Computed values

Crystal & Symmetry & Functional & Result \\
\hline
ordered Hg0.4Zn0.6Se0.2Te0.8 & Imm2 & PBE & unit cell volume 628.3 Å³; number of atoms in the cell 20 \\
SrPbO2 & P4/mmm & PBE & unit cell volume (4 atoms) 71.35 Å³ \\